crystal & space group & system & experiment & method & remark & effective mass of electrons [mₑ] \\
\hline
orthorhombic Cs4Au2SbP & Amm2 & - & - & LAK & doubtful & 0.51 \\
tetragonal Mg2ZnSe2Te & I-4m2 & - & - & r²SCAN & - & 0.19 \\
triclinic Pb3HgTe4 & P1 & - & - & SCAN & - & 0.23 \\
monoclinic KCeGaS4 & P21/m & - & - & r2SCAN+rVV10 & - & 34.00 \\
tetragonal P3BrCl14 & I4/m & - & - & r2SCAN+rVV10 & - & 1.70 \\
defect chalcopyrite HgIn2Te4 & I-4 & - & - & r2SCAN+rVV10 & - & 0.11 \\
AgAu3Br3I & Cm & - & - & PBEsol & - & 0.72 \\
orthorhombic InAlPSb & Pmc21 & - & - & MGGAC & doubtful & 0.28 \\
triclinic C6H6GaIO2 & P-1 & - & - & HSE03 & - & 2.62 \\
LaY3Ge2Mo2O16 & C2 & +1.5% biaxial strain in the (010) plane & - & PBEsol & doubtful & 2.24 \\
BaZnOTe & P63mc & - & - & r2SCAN+rVV10 & - & 0.22 \\
2H-germanium & - & - & Ge (Fd-3m): electron mass = 0.08 m_e (smallest effective mass) & HSE06 with spin–orbit coupling & - & 0.12 \\
trigonal SrMg2Br6 & P-31m & - & - & r2SCAN+rVV10 & - & 0.31 \\
Cs3WF8 & I-42m & - & - & r2SCAN+U & - & 3.50 \\
orthorhombic Er2S3 (erbium sesquisulfide) & Pnma & - & - & r²SCAN & - & 0.45 \\
YZnInTe3 & Cmcm & - & - & r2SCAN+rVV10 & - & 0.48 \\